Simulation summary

FeTiAsO6 (space group #163) was studied in HSE06, where its maximum absolute site-projected moment within Fe spheres equals 4.14 Bohr magnetons.
Within HSE06, the barium cobalt tantalum oxide BaCoTaO5 (space group #15) is found to have a maximum absolute site-projected moment within Co spheres of 2.94 Bohr magnetons and a maximum absolute site-projected moment within O spheres of 0.18 Bohr magnetons.
Within HSE06, V4O7F5 (space group P1) is found to have a maximum absolute site-projected moment within V spheres of 0.71 Bohr magnetons and a maximum absolute site-projected moment within O spheres of 0.11 Bohr magnetons.
CaSmCuO3Cl (space group P4/nmm) was studied in HSE06 (remark: 4f moments left out), where its maximum absolute site-projected moment within Cu spheres equals 0.67 Bohr magnetons.
Within HSE06, the cesium silver cerium fluoride Cs2Ag3CeF12 (space group #5) is found to have a maximum absolute site-projected moment within Ag spheres of 0.60 Bohr magnetons and a maximum absolute site-projected moment within F spheres of 0.17 Bohr magnetons.
MnInTaO6 (space group P42nm) was studied in HSE06, where its maximum absolute site-projected moment within Mn spheres equals 2.65 Bohr magnetons.
Within HSE06, the cobalt ruthenium aluminum germanide CoRuAlGe (space group #216) is found to have a maximum absolute site-projected moment within Co spheres of 1.27 Bohr magnetons and a maximum absolute site-projected moment within Ru spheres of 0.16 Bohr magnetons.
Within HSE06, the barium zinc fluoride Ba2ZnF7 (space group #15) is found to have a maximum absolute site-projected moment within Zn spheres of 0.20 Bohr magnetons and a maximum absolute site-projected moment within F spheres of 0.15 Bohr magnetons.